Calculated properties

(001)-oriented Mg4PdBi surface (C2/c), thickness t = 5.3 Å | HSE | calculated E_gap 0.00 eV
VNiPt (Pmmm) | r²SCAN | absorption cross section per unit volume of a small sphere in water from 400 to 700 nm 7.4 μm²/μm³ | absorption cross section per unit volume of a small sphere in water from 700 to 1350 nm 3.1 μm²/μm³
delafossite CuRhO2, substitutional Mg on the Cu site, defect formation energy minimized over growth conditions | r2SCAN with HSE06 band edges (remark: further charges may be stable) | formation energy with the Fermi level at midgap 2.34 eV
Ca2LaMgN (P4/mmm) | r2SCAN+rVV10 | heat of formation -0.61 eV per atom